Computed values

Task: estimate the r²SCAN+rVV10 result for BAs (100) [F-43m] on a LuN (100) [Fm-3m] substrate.
Answer: work of interfacial separation 2.09 J m-2, minimum interfacial distance 1.47 Å and dipole-induced potential shift at the interface 1.95 eV

Task: estimate the r²SCAN+rVV10 result for GeO2 (10-10) [P3_121] on a TiO2 (101) [I4_1/amd] substrate.
Answer: work of interfacial separation 1.86 J m-2, minimum interfacial distance 1.77 Å and dipole-induced potential shift at the interface -0.244 eV

Task: estimate the r²SCAN+rVV10 result for In2Si2O7 (110) [C2/m] on a NaErS2 (10-11) [R-3m] substrate, lattice match 2.
Answer: work of interfacial separation 1.05 J m-2, minimum interfacial distance 2.14 Å and dipole-induced potential shift at the interface 0.567 eV

Q: What does r²SCAN+rVV10 give for Zn (0001) on top of Li3PO4 (110) (remark: this method failed a lab check: a work of adhesion's change between two substrates)?
A: The work of separation (WoS) is 0.40 J m-2, the adhesion energy Wad (capped at twice the metal's surface energy) is 0.40 J m-2 and the wetting angle is 108 degrees.

Task: estimate the r²SCAN+rVV10 result for I4/mcm CuAl2(110) on P63/mmc TaS2(0001), fit 2.
Answer: work of interfacial separation 1.21 J m-2, minimum interfacial distance 2.26 Å and contact potential -1.51 eV

Task: estimate the r²SCAN+rVV10 result for YSb (100) [Fm-3m] on a V2AlC (10-10) [P6_3/mmc] substrate.
Answer: work of interfacial separation 1.25 J m-2, minimum interfacial distance 2.58 Å and contact potential -0.28 eV

Task: estimate the r²SCAN+rVV10 result for R-3 SbI3(0001) on Pmn21 Cu2CdSiS4(010).
Answer: work of interfacial separation 0.24 J m-2, minimum interfacial distance 3.55 Å and dipole-induced potential shift at the interface -0.08 eV

Task: estimate the r²SCAN+rVV10 result for W (110) on top of Zr-terminated SrZrO3 (010) (remark: this method failed a lab check: a work of adhesion's change between two substrates).
Answer: work of separation (WoS) 1.84 J m-2, adhesion energy Wad (capped at twice the metal's surface energy) 1.84 J m-2 and wetting angle 122 degrees

Q: What does r²SCAN+rVV10 give for Cmcm CrB(010) on Pm-3m SrZrO3(100) (remark: this method failed a lab check: work of separation)?
A: The work of interfacial separation is 3.75 J m-2.

Q: What does r²SCAN+rVV10 give for Si (100) [Fd-3m] on an YN (100) [Fm-3m] substrate?
A: The work of interfacial separation is 1.37 J m-2, the minimum interfacial distance is 1.82 Å and the dipole-induced potential shift at the interface is 2.23 eV.

Q: What does r²SCAN+rVV10 give for Pd (111) on top of ScPO4 (100) (remark: this method failed a lab check: a work of adhesion's change between two substrates)?
A: The work of separation (WoS) is 0.780 J m-2, the adhesion energy Wad (capped at twice the metal's surface energy) is 0.781 J m-2 and the wetting angle is 126 degrees.

Task: estimate the r²SCAN+rVV10 result for Li (110) [Im-3m] on a V2B3 (111) [Cmcm] substrate.
Answer: work of interfacial separation 2.33 J m-2, minimum interfacial distance 2.17 Å and contact potential -1.66 eV

Task: estimate the r²SCAN+rVV10 result for Ag (111) on top of SnO (001) (remark: this method failed a lab check: a work of adhesion's change between two substrates).
Answer: work of separation (WoS) 0.82 J m-2, adhesion energy Wad (capped at twice the metal's surface energy) 0.82 J m-2 and wetting angle 110 degrees

Q: What does r²SCAN+rVV10 give for Cmc21 Ge2ON2(110) on I41/amd TiO2(112)?
A: The work of interfacial separation is 1.92 J m-2, the minimum interfacial distance is 1.77 Å and the dipole-induced potential shift at the interface is -0.277 eV.

Task: estimate the r²SCAN+rVV10 result for SrO (100) [Fm-3m] on a TeO2 (100) [P4_12_12] substrate.
Answer: work of interfacial separation 0.920 J m-2, minimum interfacial distance 1.92 Å and dipole-induced potential shift at the interface -1.42 eV

Task: estimate the r²SCAN+rVV10 result for Sn (100) on top of BP (110) (remark: this method failed its lab check).
Answer: work of separation (WoS) 1.07 J m-2 and adhesion energy Wad (capped at twice the metal's surface energy) 1.07 J m-2

Task: estimate the r²SCAN+rVV10 result for Ru (0001) on top of anatase-structured TiO2 (001) (remark: this method failed a lab check: a work of adhesion's change between two substrates).
Answer: work of separation (WoS) 1.54 J m-2, adhesion energy Wad (capped at twice the metal's surface energy) 1.54 J m-2 and wetting angle 122 degrees

Q: What does r²SCAN+rVV10 give for La2GeI2 (0001) [R-3m] on a Ga4GeO8 (20-1) [C2/m] substrate?
A: The work of interfacial separation is 0.19 J m-2, the minimum interfacial distance is 3.21 Å and the dipole-induced potential shift at the interface is -0.85 eV.

Task: estimate the r²SCAN+rVV10 result for TiN (100) [Fm-3m] on a ZrSiO4 (110) [I4_1/amd] substrate (remark: this method failed a lab check: work of separation).
Answer: work of interfacial separation 1.07 J m-2

Q: What does r²SCAN+rVV10 give for P21/c TlAsS2(001) on P-4m2 AlInAs2(001) [zincblende (100)]?
A: The work of interfacial separation is 0.486 J m-2, the minimum interfacial distance is 2.63 Å and the dipole-induced potential shift at the interface is -0.638 eV.

Q: What does r²SCAN+rVV10 give for Lu2WO6 (001) [P2/c] on a SrBi2O4 (100) [C2/m] substrate?
A: The work of interfacial separation is 0.731 J m-2, the minimum interfacial distance is 2.20 Å and the dipole-induced potential shift at the interface is 1.32 eV.

Task: estimate the r²SCAN+rVV10 result for Fm-3m TiN(100) on P4/nmm BaZrN2(001) (remark: this method failed a lab check: work of separation).
Answer: work of interfacial separation 1.01 J m-2

Q: What does r²SCAN+rVV10 give for Fm-3m PbTe(110) on F-43m NbFeSb(110)?
A: The work of interfacial separation is 1.61 J m-2, the minimum interfacial distance is 2.48 Å and the dipole-induced potential shift at the interface is 0.0750 eV.

Q: What does r²SCAN+rVV10 give for BaHfN2 (001) [P4/nmm] on a BaS3 (100) [P-42_1m] substrate?
A: The work of interfacial separation is 0.407 J m-2, the minimum interfacial distance is 3.14 Å and the dipole-induced potential shift at the interface is -1.50 eV.